Simulation summary

compound	symmetry	case	method	remark	result
tetragonal InTe	I4/mcm	-	HSE06 with spin–orbit coupling	-	undoped Seebeck coefficient α at 300 K (scattering rate ∝ DOS) 61 μV/K; undoped Seebeck coefficient α at 600 K (scattering rate ∝ DOS) 85 μV/K; undoped Seebeck coefficient α at 900 K (scattering rate ∝ DOS) 77 μV/K
Pb4TeSe3	Cmmm	-	HSE06	-	computed band-gap energy 0.58 eV
ZnIn14Ga	Cmmm	-	r²SCAN	-	CIELAB lightness L* 96; a* 0.00; CIELAB b* 0.00; chroma (C*ab) 0.00
Tl(10-10)/single-layer GaSe contact	-	-	r2SCAN+rVV10 with HSE06 band edges	this method failed a lab check: a barrier's change between two contacts, against spectra	φBn 0.519 eV; φBp 2.47 eV
Ge(BF4)2	C2	-	r2SCAN+rVV10 and r2SCAN	signs depend on the cell's orientation	piezoelectric modulus e14 -0.20 C/m²; piezoelectric modulus e16 0.60 C/m²; piezoelectric modulus e21 0.34 C/m²; piezoelectric modulus e22 0.10 C/m²; piezoelectric modulus e23 0.38 C/m²; piezoelectric modulus e25 0.00 C/m²
Np2O2IBr	Imma	-	rev-vdW-DF2	doubtful	density of states within about 0.4 eV of the Fermi energy 1.807 states/eV per atom; spin polarization near EF 99.91 %
CaScNi2Ga	Imm2	-	r²SCAN	-	Sc 3d electron count per atom (filled states) 1.8; occupied Sc 3d band centre relative to EF -1.81 eV; Ni 3d electron count per atom (filled states) 8.9; occupied Ni 3d band centre relative to EF -1.90 eV; Ga 4s electron count per atom (filled states) 1.4; occupied Ga 4s band centre relative to EF -6.82 eV
ZnCd2C3N6	C2/m	-	optPBE-vdW	-	atomic volume 12.8 A^3/atom
YHfNi2Al4	Amm2	(010) surface plane, 4.1 Å film	r²SCAN	-	density of states within about 0.2 eV of the Fermi energy 0.802 states/eV per atom
NaAuBaTeSe	P2	-2.4% uniaxial strain along [010]	r²SCAN	-	static k value 11.2
LaScO3/Ba0.5Sr0.5Hf0.25Sn0.75O3, strained to Ba0.5Sr0.5Hf0.25Sn0.75O3 (001)	-	-	a dielectric-dependent hybrid with spin–orbit coupling	-	ΔEv (LaScO3 relative to Ba0.5Sr0.5Hf0.25Sn0.75O3) 0.598 eV; computed Eg(LaScO3) 6.11 eV; computed Eg(Ba0.5Sr0.5Hf0.25Sn0.75O3) 4.96 eV
C19H13IN2O2	P2_1	-	r2SCAN+rVV10	-	electron effective mass along the c axis 10 m_e; effective mass of electrons along the crystallographic b axis 18 m_e